{"formula": "kesterite Ag2ZnSiSe4", "xc": "DFT-r2SCAN", "r2SCAN band gap at room temperature [eV]": 1.29}